Computed values

ordered MgS0.8Te0.2 [No. 119] was studied in GGA-PBEsol, where its lowest zone-center optical phonon frequency (negative if imaginary) equals 47.45 cm⁻¹.

La3Pt4Ge2 [No. 12] was studied in r²SCAN, where its plasma energy equals 2.84 eV, its rms Fermi velocity ⟨v_F²⟩^(1/2) equals 3.57 ×10⁵ m/s, its ρ0λ product equals 24.6 ×10⁻¹⁶ Ω m², its smallest principal plasma frequency equals 2.13 eV, its largest principal plasma frequency equals 3.55 eV and its product of resistivity and electron mean free path along the most favourable axis equals 17.2 ×10⁻¹⁶ Ω m².

Within r²SCAN, Ba3MgZn7 [No. 63] is found to have a ρλ along the worst axis of 40.9 ×10⁻¹⁶ Ω m².

ordered Mg0.5Cd0.5Se [No. 7] was studied in HSE, where its calculated minimum direct band gap equals 2.21 eV and its calculated band gap including spin-orbit coupling equals 2.12 eV.

Sr3BN3 [No. 123] was studied in HSE, where its V/N equals 17.6 Å³ per atom.

Within r²SCAN, S_O in Al–O glass (40 at.% Al and 60 at.% O) (site-to-site average) (remark: the same calculation in HSE06 failed its lab check; a learned potential made the glass) is found to have a (2+/+) thermodynamic transition level above the valence band edge of 0.94 eV, a (+/0) thermodynamic transition level above the valence band edge of 0.57 eV, a (0/-) thermodynamic transition level above the valence band edge of 4.54 eV and a (2+/0) thermodynamic transition level above the valence band edge of 0.76 eV.

Within r2SCAN+rVV10, Cs3Bi4 [No. 71] is found to have a ρ_calc of 5.90 g/cc, a crystal binding energy relative to isolated atoms of 2.22 eV per atom and a DOS(EF) of 0.35 per eV per atom.

The (100) surface of CaIrFeGe2 [I-4m2] (4.1 Å film) was studied in SOGGA, where its net magnetic moment μ equals 0.49 μB/atom.

Within r²SCAN, ZnTiF6 [No. 148] is found to have a ρ_calc of 3.65 g/cc, an E_hull (compound itself excluded from the hull) of -49 meV atom⁻¹ and a crystal binding energy relative to isolated atoms of 4.71 eV per atom.

Within r²SCAN, CaSc2S3 [No. 164] is found to have a Re εr at 633 nm wavelength of -5.0 and an imaginary part of the dielectric constant at a wavelength of 633 nm of 3.2.

BeCN2 [I-42d] (at 6 GPa) was studied in r2SCAN0, where its calculated lowest direct bandgap equals 6.800 eV.

Within r2SCAN with spin–orbit coupling, ordered Cd0.5Zn0.5Se0.5S0.5 [No. 160] (remark: The undoped crystal's own electrons and holes change the coefficient by 10 μV/K or more up to 10¹⁸ per cm³ at 900 K, and the second set's often at heavier doping and lower temperature too. Those values hang on the gap, and on giving electrons and holes the same relaxation time. r2SCAN usually makes a gap too narrow. HSE06 gives these bands a gap of 1.49 eV) is found to have a Seebeck coefficient along a at zero doping and T = 600 K of -462 μV K⁻¹, a Seebeck coefficient along a at zero doping and T = 900 K of -324 μV K⁻¹, a Seebeck tensor component Scc at 600 K without doping of -859 μV K⁻¹ and a Seebeck tensor component Scc at 900 K without doping of -601 μV K⁻¹.